Simulation summary

* InGaZnO4 (space group R3m): PBEsol on HSE06 bands with spin–orbit coupling spherically averaged electron mobility μ_n (300 K) 327.8 cm² V⁻¹ s⁻¹, 300 K electron mobility parallel to the basal plane 348.0 cm² V⁻¹ s⁻¹, c-axis electron mobility at 300 K 287.5 cm² V⁻¹ s⁻¹ [experimental value: InGaZnO4 (amorphous): electron mobility = 15 cm²/(V s) (Hall mobility, high-quality film, as deposited, 3-5e19 carriers per cm3), electron mobility = 20.8 cm²/(V s) (7.7e+19 carriers per cm³, 298 K, Hall mobility, n-type, nominal target composition, film Zn content differs, van der Pauw), electron mobility = 2.5 cm²/(V s) (Hall mobility, low-quality film (low laser fluence), as deposited, 3-5e19 carriers per cm3)]
* MgZn₂SeTe₂ (space group P3m1): PBEsol on HSE06 bands with spin–orbit coupling spherically averaged electron mobility μ_n (300 K) 581.8 cm² V⁻¹ s⁻¹, 300 K electron mobility parallel to the basal plane 573.1 cm² V⁻¹ s⁻¹, c-axis electron mobility at 300 K 599.0 cm² V⁻¹ s⁻¹, hole mobility μ_h at 300 K (averaged over directions) 78.88 cm² V⁻¹ s⁻¹, hole mobility in the ab plane at 300 K 113.6 cm² V⁻¹ s⁻¹, c-axis hole mobility at 300 K 9.438 cm² V⁻¹ s⁻¹
* AlSbO₃ (space group R3m): PBEsol on HSE06 bands with spin–orbit coupling spherically averaged electron mobility μ_n (300 K) 69.72 cm² V⁻¹ s⁻¹, 300 K electron mobility parallel to the basal plane 70.47 cm² V⁻¹ s⁻¹, c-axis electron mobility at 300 K 68.20 cm² V⁻¹ s⁻¹
* GaAlB₂N₄ (space group R3m), biaxially strained by +2% in the (0001) plane: PBEsol on HSE06 bands with spin–orbit coupling spherically averaged electron mobility μ_n (300 K) 132.7 cm² V⁻¹ s⁻¹, mean electron mobility in the plane of strain at 300 K 113.2 cm² V⁻¹ s⁻¹, mobility of electrons along the normal to the strained plane at T = 300 K 171.7 cm² V⁻¹ s⁻¹
* BeZnS2 (space group R3m), -1.6% biaxial strain in the (0001) plane: PBEsol on HSE06 bands with spin–orbit coupling spherically averaged electron mobility μ_n (300 K) 175.8 cm² V⁻¹ s⁻¹, mean electron mobility in the plane of strain at 300 K 157.4 cm² V⁻¹ s⁻¹, mobility of electrons along the normal to the strained plane at T = 300 K 212.7 cm² V⁻¹ s⁻¹, hole mobility μ_h at 300 K (averaged over directions) 73.20 cm² V⁻¹ s⁻¹, μ_p (∥ strained plane, avg., 300 K) 92.97 cm² V⁻¹ s⁻¹, component of the hole mobility tensor normal to the strained plane at 300 K 33.66 cm² V⁻¹ s⁻¹
* BeCN2 (space group I-4m2): PBEsol on HSE06 bands with spin–orbit coupling spherically averaged electron mobility μ_n (300 K) 110.0 cm² V⁻¹ s⁻¹, 300 K electron mobility parallel to the basal plane 48.61 cm² V⁻¹ s⁻¹, c-axis electron mobility at 300 K 232.6 cm² V⁻¹ s⁻¹, mean electron mobility in the plane of strain at 300 K 48.61 cm² V⁻¹ s⁻¹, mobility of electrons along the normal to the strained plane at T = 300 K 232.6 cm² V⁻¹ s⁻¹, hole mobility μ_h at 300 K (averaged over directions) 121.0 cm² V⁻¹ s⁻¹
* GaAl3N4 (space group C2/m), -0.5% biaxial strain in the (001) plane: PBEsol on HSE06 bands with spin–orbit coupling spherically averaged electron mobility μ_n (300 K) 547.8 cm² V⁻¹ s⁻¹, mean electron mobility in the plane of strain at 300 K 484.8 cm² V⁻¹ s⁻¹, mobility of electrons along the normal to the strained plane at T = 300 K 673.7 cm² V⁻¹ s⁻¹ [experimental value: Al0.75Ga0.25N (alloy, P63mc): electron mobility = 23.3 cm²/(V s) (film, 8.1e+18 carriers per cm³, n-type, Si-doped)]
* potassium lithium beryllium antimonide (KLiBe₂Sb₂) (space group P3̄m1): PBEsol on HSE06 bands with spin–orbit coupling spherically averaged electron mobility μ_n (300 K) 51.46 cm² V⁻¹ s⁻¹, 300 K electron mobility parallel to the basal plane 71.15 cm² V⁻¹ s⁻¹, c-axis electron mobility at 300 K 12.08 cm² V⁻¹ s⁻¹, hole mobility μ_h at 300 K (averaged over directions) 134.3 cm² V⁻¹ s⁻¹, hole mobility in the ab plane at 300 K 195.2 cm² V⁻¹ s⁻¹, c-axis hole mobility at 300 K 12.51 cm² V⁻¹ s⁻¹